DFT results

Crystal, Method, Remark, Intrinsic electrical conductivity divided by the relaxation time at 300 K [×10¹⁸ per Ω m s], Intrinsic electrical conductivity divided by the relaxation time at 600 K [×10¹⁸ per Ω m s], Intrinsic electrical conductivity divided by the relaxation time at 900 K [×10¹⁸ per Ω m s]
wurtzite-derived beta-copper gallium oxide, r²SCAN+SOC, "The undoped crystal's own electrons and holes change the coefficient by 10 μV/K or more up to 10²⁰ per cm³ at 600 K and up to 10²¹ at 900 K, and the second set's often at heavier doping and lower temperature too. Those values, of which some even have their sign reversed, hang on the gap, and on giving electrons and holes the same relaxation time. r2SCAN usually makes a gap too narrow. HSE06 gives these bands a gap of 1.53 eV; The holes are so heavy that they may hop rather than move in bands, which the calculation assumes", 0.00038, 0.15, 1.3